Computed values

K4MgI6 (Im-3m, #229); r2SCAN+rVV10; theoretical energy gap 3.97 eV
Hg2SSe (Cm); DFT-PBE; theoretical energy gap 0.00 eV